Computed values

Q: What does r²SCAN give for La2Pd3InSi4 (P-4m2)?
A: The E_hull is 33 meV atom⁻¹, the crystal binding energy relative to isolated atoms is 4.95 eV atom⁻¹, the electronic DOS g(E_F) is 0.34 per eV per atom, the Sommerfeld parameter γ from the bare DOS at E_F is 8.0 mJ/(mol K²) and the volumetric mass density is 7.14 g cm⁻³.

Q: What does PBEsol+DMFT give for orthorhombic MoNi₅ (Cmmm, No. 65)?
A: The Sommerfeld constant is 14.442 mJ/(mol K²).

Q: What does r²SCAN give for tetragonal Mg₅Zr₃ (P4/mmm, No. 123)?
A: The E_hull is 19 meV atom⁻¹, the crystal binding energy relative to isolated atoms is 3.20 eV atom⁻¹, the electronic DOS g(E_F) is 0.48 per eV per atom, the Sommerfeld parameter γ from the bare DOS at E_F is 9.12 mJ/(mol K²) and the volumetric mass density is 3.62 g cm⁻³.

Task: estimate the r²SCAN result for Eu3Os4Ge13 (Pm-3n).
Answer: E_hull 68 meV atom⁻¹, crystal binding energy relative to isolated atoms 4.71 eV atom⁻¹, electronic DOS g(E_F) 0.50 per eV per atom, Sommerfeld parameter γ from the bare DOS at E_F 23.6 mJ/(mol K²), volumetric mass density 9.45 g cm⁻³ and formation energy with SOC -0.240 eV atom⁻¹

Task: estimate the PBEsol+DMFT result for monoclinic Mg₂Co₂Ga₃ (C2/m, No. 12) (+2% (001) biaxial strain).
Answer: Sommerfeld constant 13.629 mJ/(mol K²)

Task: estimate the r²SCAN result for a-Ti-N (31 at.% N, balance Ti) (remark: a learned potential made the glass; some cells are partly ordered).
Answer: vibrational entropy at 300 K 2.48 k_B per atom and zero-point energy (ZPE) 59.5 meV atom⁻¹

Task: estimate the r²SCAN result for cubic MgTaRhIr (F-43m, No. 216).
Answer: E_hull 26 meV atom⁻¹, crystal binding energy relative to isolated atoms 6.20 eV atom⁻¹, electronic DOS g(E_F) 0.72 per eV per atom, Sommerfeld parameter γ from the bare DOS at E_F 6.80 mJ/(mol K²), volumetric mass density 13.53 g cm⁻³ and formation energy with SOC -0.640 eV atom⁻¹

Q: What does PBEsol+DMFT give for the (11-20) surface of MoAs (P-6m2) (6.6 Å film)?
A: The Sommerfeld constant is 4.048 mJ/(mol K²).

Task: estimate the r²SCAN result for orthorhombic Pd₃Cu₂Au₇ (Fmmm, No. 69).
Answer: E_hull 19 meV atom⁻¹, crystal binding energy relative to isolated atoms 3.76 eV atom⁻¹, electronic DOS g(E_F) 0.29 per eV per atom, Sommerfeld parameter γ from the bare DOS at E_F 8.3 mJ/(mol K²), volumetric mass density 15.86 g cm⁻³ and formation energy with SOC -0.100 eV atom⁻¹

Task: estimate the r²SCAN result for orthorhombic WPdPt (Imm2, No. 44).
Answer: E_hull 0.0 meV atom⁻¹, crystal binding energy relative to isolated atoms 6.14 eV atom⁻¹, electronic DOS g(E_F) 0.53 per eV per atom, Sommerfeld parameter γ from the bare DOS at E_F 3.78 mJ/(mol K²), volumetric mass density 17.92 g cm⁻³ and formation energy with SOC -0.204 eV atom⁻¹

Task: estimate the PBEsol+DMFT result for hexagonal Y₆NiSi₂ (P-62m, No. 189).
Answer: Sommerfeld constant 27.603 mJ/(mol K²)

Task: estimate the r²SCAN result for Sc2Ir3Ga5 (Cmc21).
Answer: E_hull 50 meV atom⁻¹, crystal binding energy relative to isolated atoms 5.08 eV atom⁻¹, electronic DOS g(E_F) 0.43 per eV per atom, Sommerfeld parameter γ from the bare DOS at E_F 10.2 mJ/(mol K²), volumetric mass density 10.15 g cm⁻³ and formation energy with SOC -0.707 eV atom⁻¹

Q: What does r²SCAN give for orthorhombic CoNiB₂ (Amm2, No. 38)?
A: The E_hull is 18 meV atom⁻¹, the crystal binding energy relative to isolated atoms is 5.69 eV atom⁻¹, the electronic DOS g(E_F) is 0.28 per eV per atom, the Sommerfeld parameter γ from the bare DOS at E_F is 2.60 mJ/(mol K²) and the volumetric mass density is 7.41 g cm⁻³.

Q: What does r²SCAN give for YNi3Si2 (C2/m)?
A: The E_hull is 0.0 meV atom⁻¹, the crystal binding energy relative to isolated atoms is 5.34 eV atom⁻¹, the electronic DOS g(E_F) is 0.47 per eV per atom, the Sommerfeld parameter γ from the bare DOS at E_F is 6.66 mJ/(mol K²) and the volumetric mass density is 6.39 g cm⁻³.

Q: What does PBEsol+DMFT give for tetragonal Sc₃IrRhPb (P4mm, No. 99)?
A: The Sommerfeld constant is 6.660 mJ/(mol K²).

Q: What does r²SCAN give for orthorhombic La₆Ni₃Sn₁₄ (Pmm2, No. 25)?
A: The E_hull is 6 meV atom⁻¹, the crystal binding energy relative to isolated atoms is 4.28 eV atom⁻¹, the electronic DOS g(E_F) is 0.38 per eV per atom, the Sommerfeld parameter γ from the bare DOS at E_F is 20.7 mJ/(mol K²), the volumetric mass density is 7.49 g cm⁻³ and the formation energy with SOC is -0.660 eV atom⁻¹.

Q: What does r²SCAN give for Ni3In with Zn on 9 of 18 Ni sites (remark: it fails the test of stability)?
A: The volume change on formation from the elements is -10.68 %, the heat of formation is -0.1140 eV/atom and the energy relative to competing phases is 0.1060 eV/atom.

Q: What does r²SCAN give for IrCuZn6 (Pmm2)?
A: The E_hull is 38 meV atom⁻¹, the crystal binding energy relative to isolated atoms is 2.65 eV atom⁻¹, the electronic DOS g(E_F) is 0.28 per eV per atom, the Sommerfeld parameter γ from the bare DOS at E_F is 5.36 mJ/(mol K²), the volumetric mass density is 10.01 g cm⁻³ and the formation energy with SOC is -0.162 eV atom⁻¹.

Q: What does r2SCAN+rVV10 give for orthorhombic K₂SiAs₂ (Ibam, No. 72)?
A: The constant-volume heat capacity at 50 K is 47.5 J/(mol K), the constant-volume heat capacity at 100 K is 82.5 J/(mol K), the constant-volume heat capacity at 200 K is 108.0 J/(mol K), the constant-volume heat capacity at 298 K is 116.0 J/(mol K), the constant-volume heat capacity at 600 K is 122.5 J/(mol K) and the constant-volume heat capacity at 1000 K is 124.0 J/(mol K).

Q: What does r²SCAN give for monoclinic ZrTa₆C₃S₆ (C2/m, No. 12)?
A: The E_hull is 29 meV atom⁻¹, the crystal binding energy relative to isolated atoms is 7.00 eV atom⁻¹, the electronic DOS g(E_F) is 0.33 per eV per atom, the Sommerfeld parameter γ from the bare DOS at E_F is 12.5 mJ/(mol K²), the volumetric mass density is 9.12 g cm⁻³ and the formation energy with SOC is -1.123 eV atom⁻¹.

Task: estimate the PBEsol+DMFT result for cubic ScPtCoIn (F-43m, No. 216).
Answer: Sommerfeld constant 43.44 mJ/(mol K²)

Q: What does PET-OMAD-S (machine-learned potential) give for trigonal Pb₃SeTe₂ (P-3m1, No. 164)?
A: The entropy (298.15 K) is 331.14 J/(mol K).

Q: What does r²SCAN give for cubic ZnIr₂Se₄ (Fd-3m, No. 227)?
A: The constant-volume heat capacity at 50 K is 42.0 J/(mol K), the constant-volume heat capacity at 100 K is 105.7 J/(mol K), the constant-volume heat capacity at 200 K is 151.9 J/(mol K), the constant-volume heat capacity at 298 K is 163.8 J/(mol K), the constant-volume heat capacity at 600 K is 171.5 J/(mol K) and the constant-volume heat capacity at 1000 K is 173.6 J/(mol K).

Q: What does r²SCAN give for Y2Pt3Zn5 (Cmc21)?
A: The E_hull is 43 meV atom⁻¹, the crystal binding energy relative to isolated atoms is 4.04 eV atom⁻¹, the electronic DOS g(E_F) is 0.40 per eV per atom, the Sommerfeld parameter γ from the bare DOS at E_F is 9.5 mJ/(mol K²), the volumetric mass density is 10.16 g cm⁻³ and the formation energy with SOC is -0.756 eV atom⁻¹.